monoclinic InGaZnO4 (space group P2/m), pair made of a vacancy on the In sublattice and In-site Hf, an ordered alloy by r2SCAN meta-GGA (remark: the host may rearrange around Hf_In–v_In(+1); Hf_In–v_In can rearrange into a lower defect; the host may rearrange around v_In(0)) → complex binding energy (isolated defects minus complex) for Hf_In[+1] + V_In[0] → (Hf_In-V_In)[+1] 0.66 eV
m-HfO2, pair made of a F interstitial defect and Hf-site Lu by PBE0 (remark: Lu_Hf–F_i can rearrange into a lower defect; F_i can rearrange into a lower defect) → complex binding energy (isolated defects minus complex) for Lu_Hf[-1] + F_i[-1] → (Lu_Hf-F_i)[-2] 0.12 eV